First-principles data

- hexahydroborite (Ca[B(OH)4]2·2H2O), holes: HSE06 + spin-orbit coupling Seebeck coefficient (1e+18 cm⁻³ doping, 600 K) 783 μV/K, Seebeck coefficient (1e+19 cm⁻³ doping, 600 K) 585 μV/K, Seebeck coefficient (1e+20 cm⁻³ doping, 600 K) 388 μV/K, Seebeck coefficient (1e+21 cm⁻³ doping, 600 K) 197 μV/K
- Rb3Au7 in Cmmm, #65, electrons: r2SCAN + spin-orbit coupling (remark: The undoped crystal's own electrons and holes change the coefficient by 10 μV/K or more up to 10²¹ per cm³ at 300 K, up to 10²¹ at 600 K and up to 10²¹ at 900 K, and the second set's often at heavier doping and lower temperature too. Those values hang on the overlap, and on giving electrons and holes the same relaxation time. r2SCAN can close a real gap. HSE06 gives these bands no gap) Seebeck coefficient (1e+18 cm⁻³ doping, 600 K) -3 μV/K, Seebeck coefficient (1e+19 cm⁻³ doping, 600 K) -3 μV/K, Seebeck coefficient (1e+20 cm⁻³ doping, 600 K) -3 μV/K, Seebeck coefficient (1e+21 cm⁻³ doping, 600 K) 0 μV/K
- Cu2ZnGeSe2S2 in Pmn2_1, #31, electrons: r2SCAN + spin-orbit coupling (remark: The undoped crystal's own electrons and holes change the coefficient by 10 μV/K or more up to 10¹⁸ per cm³ at 900 K, and the second set's often at heavier doping and lower temperature too. Those values hang on the gap, and on giving electrons and holes the same relaxation time. r2SCAN usually makes a gap too narrow. HSE06 gives these bands a gap of 1.45 eV) Seebeck coefficient (1e+18 cm⁻³ doping, 600 K) -354 μV/K, Seebeck coefficient (1e+19 cm⁻³ doping, 600 K) -184 μV/K, Seebeck coefficient (1e+20 cm⁻³ doping, 600 K) -116 μV/K
- InAlO3 in Pnma, #62, holes: HSE06 + spin-orbit coupling Seebeck coefficient (1e+18 cm⁻³ doping, 600 K) 818 μV/K, Seebeck coefficient (1e+19 cm⁻³ doping, 600 K) 620 μV/K, Seebeck coefficient (1e+20 cm⁻³ doping, 600 K) 422 μV/K, Seebeck coefficient (1e+21 cm⁻³ doping, 600 K) 232 μV/K